Calculated properties

* tetragonal MgCd2Be2Te5 (I-4m2): DFT (r2SCAN) cell volume V 590.9 Å³, number of atoms in the cell 20
* trigonal BaMgCu2P2 (P-3m1): DFT (PBEsol) cell volume V (Z = 1) 108.9 Å³
* rhombohedral elemental silver (R-3m): DFT (PBEsol) cell volume V (hexagonal axes, 9 atoms) 149.8 Å³
* rock-salt caesium chloride (Fm-3m): DFT (PBEsol) cell volume V 328.6 Å³, number of formula units Z 4
* hexagonal ScZn2Se3F (P-6m2): DFT (r2SCAN) cell volume V (7 atoms) 123.1 Å³
* Cr3Si (Fm-3m): DFT (PBEsol) cell volume V (16 atoms) 179.7 Å³
* monoclinic MgAl2GeN4 (P2_1): DFT (r2SCAN) cell volume V 176.6 Å³, number of atoms in the cell 16, volume per atom 11.04 Å³
* CdHg4Se5 (I-4m2): SevenNet-0+D3(BJ) (machine-learned potential) cell volume V (20 atoms) 588.8 Å³
* L10 TaIr: PET-OMat-S (machine-learned potential) cell volume V 32.27 Å³, number of formula units Z 1
* Ti2Nb3Mo4 (P-3m1): DFT (r2SCAN) cell volume V (9 atoms) 148.0 Å³, volume per atom 16.45 Å³
* trigonal Lu3As2Se (P-3m1): vdW-DF-cx cell volume V (6 atoms) 133.8 Å³
* tetragonal Cu15Al4Sn (P4/m): DFT (r2SCAN) cell volume V (20 atoms) 249.2 Å³
* Ga5AlP6 (C222): DFT (PBEsol) cell volume V 484.2 Å³, number of formula units Z 2
* Ca2TaSbO7 (Imma): DFT (r2SCAN) cell volume V (44 atoms) 567.6 Å³, volume per atom 12.90 Å³
* monoclinic ZnN3 (P2_1/c): rev-vdW-DF2 cell volume V (Z = 4) 228.0 Å³
* tetragonal MgHg2CdTe4 (I-42m): r2SCAN+rVV10 cell volume V 549.4 Å³, number of atoms in the cell 16, volume per atom 34.34 Å³